SrIn2Ge (space group P2_1/m, no. 11) | r2SCAN meta-GGA | mean Bader charge (Sr) 1.39 e | mean Bader charge (In) -0.26 e | mean Bader charge (Ge) -0.86 e
Y2IrSi (space group P2_1/m, no. 11) | r2SCAN meta-GGA | mean Bader charge (Y) 1.65 e | mean Bader charge (Ir) -2.34 e | mean Bader charge (Si) -0.96 e
Li2V6O13 (space group C2/m, no. 12) | r2SCAN+U | mean Bader charge (Li) 0.92 e | mean Bader charge (V) 2.17 e | mean Bader charge (O) -1.14 e
RbAuPaTe3 (space group Cmcm, no. 63) | r2SCAN+rVV10 | mean Bader charge (Rb) 0.79 e | mean Bader charge (Au) -0.41 e | mean Bader charge (Pa) 1.91 e | mean Bader charge (Te) -0.76 e